{"formula": "BiMoO3", "sg": "P-1", "xc": "r2SCAN+rVV10", "formation energy [eV atom⁻¹]": -1.62}
{"formula": "Pt3Cu2Ag", "sg": "P-3m1", "xc": "r2SCAN", "real permittivity ε′ at 633 nm": -11, "ε″(633 nm)": 17}
{"formula": "MgMoO4", "sg": "C2/c", "xc": "r2SCAN+rVV10", "hull distance [meV atom⁻¹]": 45, "cohesive energy per atom [eV atom⁻¹]": 5.69, "theoretical density [g cm⁻³]": 4.39}
{"formula": "Cs2CaIBr3", "sg": "Immm", "xc": "r2SCAN+rVV10", "ΔE(VB1–VB2) [eV]": 0.00}
{"formula": "SiSe2", "sg": "P-4m2", "xc": "r2SCAN+rVV10", "mh* (ab plane) [m0]": 0.53}
{"formula": "In5As3Se3", "sg": "Pmm2", "xc": "r2SCAN+rVV10", "bulk modulus B [GPa]": 39}
{"formula": "BaHf(BO3)2", "sg": "R-3c", "case": "self-trapped electron", "xc": "r2SCAN", "trapping energy [eV]": 0.84, "depth of the level below the bottom of the conduction band [eV]": 3.30, "lattice distortion energy [eV]": 2.46}
{"formula": "Y2Te2Se", "sg": "Ibam", "xc": "r2SCAN+rVV10", "hull distance [meV atom⁻¹]": 88, "cohesive energy per atom [eV atom⁻¹]": 5.05, "theoretical density [g cm⁻³]": 5.58, "E_form (SOC) [eV atom⁻¹]": -1.759}
{"formula": "Ca5VO6", "sg": "C2/m", "xc": "r2SCAN+U", "electron DOS effective mass [m0]": 1.7, "effective DOS Nc (T = 300 K) [per cm³]": 5.6e+19, "separation between the lowest conduction band and the next one of the same spin [eV]": 0.37, "hole effective mass [m0]": 13, "valence-band density-of-states effective mass [m0]": 12, "NV (300 K) [per cm³]": 1e+21}
{"formula": "Sr2TeO5", "sg": "C2/c", "xc": "r2SCAN", "cell volume per atom [Å^3/atom]": 15.0}
{"formula": "CsNa2BiBr6", "sg": "R3", "xc": "r2SCAN+rVV10 shifted to the HSE06 gap", "photon energy hν at the 1 per micron onset of direct absorption [eV]": 4.47, "calculated absorption onset energy minus bandgap [eV]": 0.08, "photon energy hν at the 10 per micron onset of direct absorption [eV]": 4.49, "α at 589 nm (direct transitions only) [per μm]": 0.00, "theoretical maximum power conversion efficiency of a 0.5 μm thick solar cell from direct absorption [%]": 0.0}
{"formula": "Ti2Mn2Sn", "sg": "Cmmm", "xc": "r2SCAN", "real permittivity ε′ at 633 nm": 2.6, "ε″(633 nm)": 17}